Crystal, Space group, Case, Method, Remark, Average electron speed at the Fermi level [10⁵ m/s]
TiW, Fd-3m, -, DFT-PBEsol, doubtful, 4.102
SnAu2, I4/mmm, -, LDA (VWN)+SOC, doubtful, 10.30
CrS, P63/mmc, -, DFT-r2SCAN, not the ground state; doubtful, 2.846
PtYb, Pm-3m, "+2.4% (111) biaxial strain, out-of-plane dimension fixed", WC, -, 0.326